[r²SCAN] Fe15Si (Pm-3m, #221): cell volume = 186.2 Å³, number of formula units Z = 1
[PW91] MoWO5 (I4mm, #107): cell volume V = 250.0 Å³, number of formula units Z = 2, volume per atom = 17.85 Å³